First-principles data

[r²SCAN] Fe3GaN (R-3m): σ_abs/V for a small spherical nanoparticle in water at λ = 400–700 nm = 12 μm²/μm³, σ_abs/V for a small spherical nanoparticle in water at λ = 700–1350 nm = 5.5 μm²/μm³
[r²SCAN] orthorhombic MgCoGa (Imma): maximum ρλ over the transport axes = 17.0 ×10⁻¹⁶ Ω m², transport spin polarization Pt = 56 %
[HSE] cubic CaYCuGa (F-43m): theoretical electronic band gap = 0.00 eV
[r2SCAN+rVV10] trigonal NaAgPuI6 (P312): Pu–I nearest-neighbor distance = 3.00 Å, Ag–I nearest-neighbor distance = 3.03 Å, Na–I nearest-neighbor distance = 3.15 Å